Calculated properties

crystal; symmetry; case; theory; remark; result; experiment
C14H18; P21/c; -; r2SCAN+rVV10; -; "shortest C–H distance 1.08 angstrom; minimum C–C interatomic distance 1.35 angstrom"; -
ordered Ta8CuAuAl0.5Ga1.5; I422, tetragonal; P = 3 GPa; PET-MAD-S 1.6 (machine-learned potential); -; volume 16.7 Å^3/atom; -
magnesium orthotitanate; I-42d, tetragonal; -; PBEsol; -; static dielectric constant ε0 8.6; Mg2TiO4 (Fd-3m): static permittivity 14.4 (ceramic, microwave frequency)
a-Al0.62La0.38O1.5; -; -; r2SCAN+rVV10; "a learned potential made the glass; this method failed its lab check; its conductivities tend to be low"; "thermal conductivity (Allen-Feldman, 300 K) 0.853 W/(m K); thermal diffusivity (300 K) 0.389 mm²/s"; -
Co8 Fe7 Hf1; Pm-3m, cubic; -; r2SCAN; -; "site magnetic moment (max.) 3.13 μB; spontaneous magnetization 2.10 T; magnitude of the spin polarisation of the Fermi-level density of states 21 %; energy by which FM order is favored over the best competing order 152 meV per magnetic atom"; -
Mg2GaPN4; Pmn21; -; r2SCAN; signs depend on the cell's orientation; "ionic contribution to the Pockels coefficient r13 0.67 pm/V; ionic contribution to the Pockels coefficient r33 -0.89 pm/V; ionic contribution to the Pockels coefficient r51 0.46 pm/V; ionic contribution to the Pockels coefficient r23 0.61 pm/V; ionic contribution to the Pockels coefficient r42 0.38 pm/V"; -
Ac2 Co1 Cu1 O6; C2/m, monoclinic; -; r2SCAN+U; -; "site-projected magnetic moment of Cu -0.85 μB; site-projected magnetic moment of Co 2.76 μB"; -
Al4 La4 O15 Sr1 Ti1; Pmma, orthorhombic; -; r2SCAN; -; "modulus of the titanium nuclear quadrupole coupling e²Qq/h 8.98 MHz; Ti NQR frequency ν_NQR (highest line) 1.82 MHz"; -
ordered Sc0.125Al0.875N; Cm, monoclinic; -; r2SCAN; -; "11 component of the elastic stiffness tensor in Voigt notation 312 GPa; 12 component of the elastic stiffness tensor in Voigt notation 123 GPa; 13 component of the elastic stiffness tensor in Voigt notation 121 GPa; 22 component of the elastic stiffness tensor in Voigt notation 358 GPa; 23 component of the elastic stiffness tensor in Voigt notation 139 GPa; 33 component of the elastic stiffness tensor in Voigt notation 364 GPa"; -
Pd2 Se6 Te1; P-31m, trigonal; -; HSE06; -; volume 21.5 Å^3/atom; -
sulvanite Cu3NbTe4; P-43m; V on Nb's site; r2SCAN+rVV10 with HSE06 band edges; -; "ZPL energy for hole capture by the -1 charge state 1.32 eV; relaxation energy E_rel (hole capture, initial charge -1) 0.06 eV; peak photon energy emitted if hole capture by the -1 charge state is radiative 1.26 eV; 300 K emission peak width (FWHM) for capture of a VBM hole by the -1 charge state 0.13 eV"; -
Ca2 Nb1 O7 Ta1; Cm, monoclinic; -; LDA; doubtful: it includes the strain energy of another functional's geometry; mixing enthalpy with respect to C2/m Ca2Nb2O7 and C2/m Ca2Ta2O7 -0.037 meV/atom; -
Ca1 Sc4 Se5; C2/m, monoclinic; Hf on the Sc site (site 1 of 2), 1 out of 12; PBEsol; -; density of states within about 0.4 eV of the Fermi energy 0.480 states/eV per atom; -
O4 Po1 Ti1; I41/a, tetragonal; -; r2SCANh; -; calculated bandgap energy 3.78 eV; -
ordered ScPd2Ga0.5Al0.5; P-3m1, trigonal; -; r2SCAN; -; "width of the hyperbolic region 0.00 eV; interband ε2 averaged over 800–2500 nm 28"; -
Au1 Ni2 Zr1; I-4m2, tetragonal; -; r2SCAN; -; "Zr 4d partial density of states at the Fermi level per eV per Zr atom 0.39; Ni 3d partial density of states at the Fermi level per eV per Ni atom 0.21; Au 5d partial density of states at the Fermi level per eV per Au atom 0.033"; -
Al2Ge3N4; Cmc21; -; r2SCAN; -; E_form -0.68 eV/atom; -
C4H6F4Li2N2O11S4; P-1, triclinic; -; r2SCAN+rVV10 shifted to the HSE06 gap; -; "photon energy at which the direct absorption coefficient reaches 1 μm⁻¹ 5.80 eV; calculated absorption onset relative to the band gap 0.49 eV; photon energy at which the direct absorption coefficient reaches 10 μm⁻¹ 6.13 eV; direct-transition absorption coefficient α(589 nm) 0.00 per μm; ideal solar cell efficiency η (thickness L = 0.5 μm, direct absorption) 0.0 %"; -
RbCaCO3F; P-6m2; -; vdW-DF3-opt2; -; bulk modulus B0 57 GPa; -
Eu1 Ge4 In2 Ir4; I-42m, tetragonal; -; r2SCAN; -; absolute local spin moment on Eu including SOC 6.75 μB; -
Ag2 Ca1 S2(11-20) slab; P-3m1, trigonal; film 6.2 angstroms in thickness; TM; doubtful: it includes the strain energy of another functional's geometry; surface energy σ 0.79 J/m^2; -
YMoSi; P4/nmm; -; HSE06; -; total magnetic moment per atom 0.15 μB per atom; -
As2 Ba1 Cs2 O6; C2/m, monoclinic; -; HSE06; -; calculated bandgap energy 5.24 eV; -
C14H12BrF3O2; P21, monoclinic; -; r2SCAN+rVV10; -; average electron effective mass 7.10 mₑ; -